First-principles data

HgTlAlSeTe₃ (space group P1, triclinic) by PET-OMAD-S (machine-learned potential) (remark: without LO-TO splitting) -> highest-frequency Γ mode without LO–TO splitting 335 cm-1
MgLaAg2Al (space group I-4m2), on the lattice of MgLaCu2Al by HSEsol (remark: without LO-TO splitting) -> highest-frequency Γ mode without LO–TO splitting 326 cm-1
CaLaMg (space group I4mm, tetragonal) by SevenNet-l3i5 (machine-learned potential) (remark: without LO-TO splitting) -> highest-frequency Γ mode without LO–TO splitting 196 cm-1
La3Ga5TaO14 (space group P321) by DFT-r2SCAN (remark: has imaginary modes; without LO-TO splitting) -> highest-frequency Γ mode without LO–TO splitting 729 cm-1
La₂Pd₂GeAs (space group P6̄m2, hexagonal), at 1 GPa by DFT-r2SCAN (remark: without LO-TO splitting) -> highest-frequency Γ mode without LO–TO splitting 213 cm-1
AuNi2In (space group I-4m2) by PET-OMat-S (machine-learned potential) (remark: without LO-TO splitting) -> highest-frequency Γ mode without LO–TO splitting 194 cm-1
B3AlP3As (space group Amm2), at 1.5 GPa by DFT-PBEsol (remark: without LO-TO splitting) -> highest-frequency Γ mode without LO–TO splitting 697 cm-1
BaEu4Y (space group P4/mmm) by DFT-HSE06 (remark: doubtful: it relaxed to a cell whose proportions differ from the given one's by over 8%; without LO-TO splitting) -> highest-frequency Γ mode without LO–TO splitting 115 cm-1